Crystal & Space group & Case & Functional & Remark & Result & lab value \\
\hline
GaAgTe₂ & Amm2 & - & MVS & - & computed band gap 0.00 eV & GaAgTe2 (chalcopyrite, I-42d): band gap = 1.32 eV (298 K, direct) \\
Ag₃LaCa₂ & P4/mmm & - & DFT-r2SCAN & - & 450 nm reflectance 47 %; 550 nm reflectance 56 %; 633 nm reflectance 55 %; 650 nm reflectance 58 % & - \\
Sn₂S₂SeTe & Pm & - & r2SCAN+D3(BJ) & - & atomic volume 26.2 Å3/atom & - \\
ScTiRu2 & P4/mmm & - & DFT-r2SCAN & - & optical absorption per unit volume of a small spherical particle in water between 400 and 700 nm 8.5 μm²/μm³; optical absorption per unit volume of a small spherical particle in water between 700 and 1350 nm 6.5 μm²/μm³ & - \\
Ru₂GdGe₂ & I4/mmm & 99Ru Mössbauer parameters & DFT-r2SCAN & - & Ru isomer shift δ (vs. Ru metal) -0.45 mm/s; nuclear quadrupole coupling constant of ruthenium 0.34 mm/s; Vzz(Ru) 4.44 ×10²¹ V/m²; EFG asymmetry parameter η at the Ru site 0.00 & - \\
SnCdPbS₃ & P3m1 & +1.5% biaxial strain in the (0001) plane, other dimensions held & DFT-r2SCAN & without LO-TO splitting & highest phonon wavenumber at q = 0 (without LO–TO splitting) 239 1/cm & - \\
LiPdI₄O₁₂ & P1̄ & - & r2SCAN+rVV10 & - & Vzz(Li) 0.067 ×10²¹ V/m²; EFG asymmetry parameter η at the Li site 0.48; Li quadrupolar coupling constant CQ (absolute value) 0.065 MHz; highest zero-field quadrupole resonance frequency of the Li nuclei 0.034 MHz & - \\
IrAsS₄ & C2/m & - & HSE06 + spin-orbit coupling & - & 600 K conductivity-to-relaxation-time ratio (undoped) 0.0011 ×10¹⁸ per Ω m s; 900 K conductivity-to-relaxation-time ratio (undoped) 0.043 ×10¹⁸ per Ω m s & - \\
WAgCa₂O₆ & P1 & - & DFT-r2SCAN & - & mean Bader charge on silver atoms 0.99 e; mean Bader charge on calcium atoms 1.62 e; mean Bader charge on tungsten atoms 3.10 e; mean Bader charge on oxygen atoms -1.22 e & - \\
Pt₃CaP & P4/nmm & - & DFT-r2SCAN & - & Pt 5d PDOS per atom integrated over occupied states 9.0; normalized first moment of the occupied Pt 5d projected density of states about EF -3.58 eV; P 3p PDOS per atom integrated over occupied states 3.7; normalized first moment of the occupied P 3p projected density of states about EF -5.50 eV & - \\
CdZnSe2 & P-4m2 & at 300 K & r2SCAN+rVV10 & - & median mean free path of heat-carrying phonons 96 nm; v_median of heat-carrying phonons 1.9 km s⁻¹; median lifetime of heat-carrying phonons 51 ps & - \\
GaNaSi₂O₆ & Pbca & - & DFT-HSE06 & - & computed smallest direct gap 6.43 eV & - \\
LuLiS₂ & R3̄m & N incorporated on the S sublattice, 1 in 14 & r2SCAN+D4 & - & substitution energy 3.65 eV & - \\
Fe₄Mo & I4/m & - & DFT-r2SCAN & - & volume scaling exponent of the magnetic moment 0.90; B 196 GPa & - \\
Pt₄Rh₃Ru & P4/mmm & on the lattice of RuRh3Al4 & DFT-r2SCAN & - & D(E) averaged from about 0.2 eV below to about 0.2 eV above EF 1.169 states/eV per atom & - \\
RaLa2PtO5 & P4/mbm & - & DFT-r2SCAN & - & mh* (ab plane) 4.4 m0; m*h,∥c 1.3 m0 & - \\
Ca2LuGeN & P4/mmm & - & DFT-HSE06 & doubtful: it includes the strain energy of another functional's geometry & ΔEf -0.98 eV atom⁻¹ & - \\
IrInSr₂O₆ double perovskite & - & (010) face, O termination above O and SrO, from the bulk band edges & DFT-r2SCAN & - & E_vac − E_CBM 4.85 eV & - \\
SnTi₄C₂Te & P6̄m2 & - & DFT-r2SCAN & - & electronic DOS at the Fermi energy 0.47 per eV per atom & - \\
Ba₃Ge₆O₁₂N₂ & P3̄ & - & DFT-r2SCAN & - & high-frequency dielectric constant 3.31; ε_ionic 8.54; real part of the refractive index 1.82; birefringence 0.010; sub-bandgap reflectance 0.085; electronic part of the polarisability (αel) 36.2 Å³ per formula unit & - \\
brownmillerite Sr2In2O5 & Ima2 & - & DFT-r2SCAN & - & square root of the per-axis mean-square displacement (MSD) of Sr at 0 K 0.041 Å; square root of the per-axis mean-square displacement (MSD) of In at 0 K 0.034 Å; square root of the per-axis mean-square displacement (MSD) of O at 0 K 0.062 Å & - \\
NbSc₂BiO₈ & Cmmm & - & DFT-r2SCAN & - & bulk modulus 183 GPa & - \\
Sn₃In₄Ba & P4/mmm & - & DFT-r2SCAN & - & Ba 5p PDOS per atom integrated over occupied states 6.0; normalized first moment of the occupied Ba 5p projected density of states about EF -14.71 eV; In 5s PDOS per atom integrated over occupied states 1.3; normalized first moment of the occupied In 5s projected density of states about EF -5.30 eV; In 5p PDOS per atom integrated over occupied states 1.9; normalized first moment of the occupied In 5p projected density of states about EF -3.40 eV & - \\
ZnBaS₂ & Pnma & - & r2SCAN and r2SCAN+rVV10 & - & largest ωLO among the polar modes 370 1/cm & - \\
NiLa₂Ba₂Te₂O₁₂ & R3̄ & neutral La on the Te site, 38-atom cell, from the pure elements & DFT-PBEsol & - & E_form -0.56 eV & - \\
Zn₄La₃Ge₄ & C2/m & - & DFT-r2SCAN & - & PDOS(EF) of lanthanum 5d orbitals per eV per atom of La 0.54; PDOS(EF) of lanthanum 4f orbitals per eV per atom of La 0.063; PDOS(EF) of zinc 3d orbitals per eV per atom of Zn 0.008; PDOS(EF) of germanium 4s orbitals per eV per atom of Ge 0.012; PDOS(EF) of germanium 4p orbitals per eV per atom of Ge 0.14 & - \\
MgHfPtZn & P42/mmc & - & WC & - & D(E) averaged from about 0.2 eV below to about 0.2 eV above EF 0.468 states/eV per atom & - \\
Pt₆VZr & P4/mmm & - & DFT-r2SCAN & - & NN Pt–Pt separation 2.77 Å; dNN(V–Pt) 2.77 Å; dNN(Zr–Pt) 2.81 Å & - \\
Li2Ba2Pb7(P4O13)2(P2O7)2 & P-1 & - & DFT-r2SCAN & - & computed smallest direct gap 4.58 eV; computed band gap with SOC 4.13 eV & - \\
Nd2Fe15Al2 & R-3m & - & DFT-r2SCAN & - & bulk modulus 117 GPa & - \\
SrCuTiSe3 & Cmcm & - & DFT-r2SCAN & - & Cu quadrupolar coupling constant CQ (absolute value) 0.422 MHz; highest zero-field quadrupole resonance frequency of the Cu nuclei 0.224 MHz; Vzz(Ti) -5.54 ×10²¹ V/m²; EFG asymmetry parameter η at the Ti site 0.87; Ti quadrupolar coupling constant CQ (absolute value) 33.1 MHz; highest zero-field quadrupole resonance frequency of the Ti nuclei 6.52 MHz & - \\
RuLa & P6₃/mmc & - & DFT-r2SCAN & - & dip position in the reflection spectrum 420 nm; dip reflectivity R_dip 52 % & - \\